DFT results

According to r2SCAN, Ag₃Zn₂Ga₄ (P3m1, No. 156) has an E above hull of 104 meV per atom, an E_coh per atom of 2.47 eV/atom, a total DOS at the Fermi energy of 0.25 per eV per atom, an unenhanced Sommerfeld coefficient γ of 5.40 mJ/(mol K²) and a theoretical density of 7.99 g/cc. At the r2SCAN level, Ti₄FeRu (Amm2, No. 38) shows an E above hull of 28 meV per atom, an E_coh per atom of 5.29 eV/atom, a total DOS at the Fermi energy of 0.72 per eV per atom, an unenhanced Sommerfeld coefficient γ of 10.26 mJ/(mol K²) and a theoretical density of 6.51 g/cc. According to r2SCAN, CuAg₃ (P4/nmm, No. 129) has an E above hull of 41 meV per atom, an E_coh per atom of 3.09 eV/atom, a total DOS at the Fermi energy of 0.27 per eV per atom, an unenhanced Sommerfeld coefficient γ of 2.52 mJ/(mol K²) and a theoretical density of 10.16 g/cc. According to PBEsol+DMFT, CoCu (P-3m1) (at 5 GPa) has a Sommerfeld coefficient γ of 15.340 mJ/(mol K²).